CdBe2Se3 in Fdd2 by r2SCAN+U, scaled to measurement => Mn²⁺ emission energy (r2SCAN+U) 2.14 eV
MgPtTeO6 in P-31c by r2SCAN+U, scaled to measurement => Mn²⁺ emission energy (r2SCAN+U) 1.99 eV
Mg3HgO2F4 in C2/m by r2SCAN+U, scaled to measurement => Mn²⁺ emission energy (r2SCAN+U) 1.67 eV
Ca2ZnSi2O7 in P-421m by r2SCAN+U, scaled to measurement => Mn²⁺ emission energy (r2SCAN+U) 2.43 eV
MgF2 in Fd-3m by r2SCAN+U, scaled to measurement => Mn²⁺ emission energy (r2SCAN+U) 2.38 eV